Calculations on RbSmP4O12 in C2/c with DFT-r2SCAN yield an rms vibrational amplitude of rubidium along a single axis at T = 298 K of 0.165 Å, an rms vibrational amplitude of samarium along a single axis at T = 298 K of 0.076 Å, an rms vibrational amplitude of phosphorus along a single axis at T = 298 K of 0.082 Å and an rms vibrational amplitude of oxygen along a single axis at T = 298 K of 0.109 Å.
With DFT-r2SCAN, we obtain for orthorhombic CaO3Pt in Pnma an rms vibrational amplitude of calcium along a single axis at T = 298 K of 0.077 Å, an rms vibrational amplitude of platinum along a single axis at T = 298 K of 0.051 Å and an rms vibrational amplitude of oxygen along a single axis at T = 298 K of 0.084 Å.
Calculations on phenakite-type FLiBe with DFT-r2SCAN yield an rms vibrational amplitude of lithium along a single axis at T = 298 K of 0.127 Å, an rms vibrational amplitude of beryllium along a single axis at T = 298 K of 0.108 Å and an rms vibrational amplitude of fluorine along a single axis at T = 298 K of 0.128 Å.
With DFT-r2SCAN, we obtain for hexagonal Na2O3Re in P6_3/mcm an rms vibrational amplitude of sodium along a single axis at T = 298 K of 0.108 Å, an rms vibrational amplitude of rhenium along a single axis at T = 298 K of 0.072 Å and an rms vibrational amplitude of oxygen along a single axis at T = 298 K of 0.098 Å.
Calculations on ScSiTe3 in P-31m with r²SCAN+rVV10 yield an rms vibrational amplitude of scandium along a single axis at T = 298 K of 0.112 Å, an rms vibrational amplitude of silicon along a single axis at T = 298 K of 0.107 Å and an rms vibrational amplitude of tellurium along a single axis at T = 298 K of 0.110 Å.
With DFT-r2SCAN, we obtain for rhombohedral ErNaO2 in R-3m an rms vibrational amplitude of sodium along a single axis at T = 298 K of 0.108 Å, an rms vibrational amplitude of erbium along a single axis at T = 298 K of 0.064 Å and an rms vibrational amplitude of oxygen along a single axis at T = 298 K of 0.076 Å.
With DFT-r2SCAN, we obtain for tetragonal PbBrF (lead fluorobromide) in P4/nmm an rms vibrational amplitude of lead along a single axis at T = 298 K of 0.136 Å, an rms vibrational amplitude of bromine along a single axis at T = 298 K of 0.127 Å and an rms vibrational amplitude of fluorine along a single axis at T = 298 K of 0.127 Å.
With r²SCAN+rVV10, we obtain for orthorhombic Ba3OSb2 in Pbam an rms vibrational amplitude of barium along a single axis at T = 298 K of 0.112 Å, an rms vibrational amplitude of antimony along a single axis at T = 298 K of 0.114 Å and an rms vibrational amplitude of oxygen along a single axis at T = 298 K of 0.123 Å.